DFT results

At the r2SCAN+rVV10 level, AsP (R3m) shows a mass density of 3.24 g/cm³, an energy above the convex hull of competing phases of 100 meV/atom and a cohesive energy of 3.20 eV atom⁻¹.

At the r2SCAN meta-GGA level, Ag2PbSiO4 (I-4) (at 8 GPa) shows a mean atomic volume of 13 Å3/atom.

At the r2SCAN meta-GGA level, MgMo2Ir3 (P4/mmm) shows a 400–700 nm absorption cross section per volume of a sphere in water in the small-particle limit of 9.0 μm²/μm³ and a 700–1350 nm absorption cross section per volume of a sphere in water in the small-particle limit of 3.6 μm²/μm³.

According to HSE06 hybrid DFT, a random alloy of BiAsTe3 (R-3m) has a bandgap to the lowest conduction state at the zone-edge wave vector (0.5, 0, 0.5) of 1.06 eV and a band gap from the valence band maximum to the conduction band edge near k = (0.13, 0.13, 0) of 1.15 eV.

At the WC level, CaLiSeF (P4/nmm) shows a mean atomic volume of 17 Å3/atom.

According to r2SCAN meta-GGA, a self-trapped electron in Sr9Cu2Zn4O14 (C2/m) (remark: no self-trapped carrier was found) has an E_trap of 0.00 eV.

According to r2SCAN meta-GGA, V2ZnN (R-3m) has a cell parameter a of 2.861 angstrom, a lattice parameter c of 19.48 angstrom, a mass density of 6.538 g/cm³, a mean NN distance of 2.162 angstrom and a shortest interatomic distance d_min of 1.974 angstrom.

In experiments on Al (Fm-3m), the shear modulus is 26.5 GPa (fcc, polycrystal), the Young's modulus is 70 GPa (thin rod), the Poisson's ratio is 0.347 (treated as isotropic solid), the C11 is 107 GPa (fcc, single crystal) and the C12 is 60.8 GPa (fcc, single crystal). At the r2SCANh level, face-centered cubic Al shows a rigidity modulus μ of the isotropic aggregate of 45.4 GPa, an E_iso of 118 GPa, an isotropic Poisson ratio ν of 0.294, an elastic stiffness constant C11 of 153 GPa, an elastic stiffness constant C12 of 66.5 GPa and an elastic stiffness constant C13 of 66.5 GPa.